Calculated properties

formula, functional, film–substrate separation [Å]
NiAl(110) on Sr2TiO4(001) (K2NiF4 structure), r²SCAN+rVV10, 2.51
film of Ni(001) on β-NaFeO2-structured LiGaO2(100), r²SCAN+rVV10, 1.80
film of Rh(001) on HfO2(110) (polar orthorhombic hafnia type), r²SCAN+rVV10, 2.01
film of Y(0001) on ZrO2(001) (tetragonal zirconia type), r²SCAN+rVV10, 1.38